| Crystal | Symmetry | Case | Theory | Remark | Seebeck coefficient at 900 K (doping 1e+18 per cm³) [μV/K] | Seebeck coefficient at 900 K (doping 1e+19 per cm³) [μV/K] | Seebeck coefficient at 900 K (doping 1e+20 per cm³) [μV/K] | Seebeck coefficient at 900 K (doping 1e+21 per cm³) [μV/K] |
|---|---|---|---|---|---|---|---|---|
| CaMgGe2O6 | C2/c | holes | HSE06 + SOC | - | 774 | 576 | 378 | 179 |
| Rb2CrO4 | Pnma | holes | HSE06 + SOC | The holes are so heavy that they may hop rather than move in bands, which the calculation assumes | 878 | 680 | 481 | 282 |